Computed values

formula  symmetry  functional  ΔE relative to the F-43m configuration [meV/atom]
CaTiIrAl  P4/nmm  RPA@r²SCAN  99.19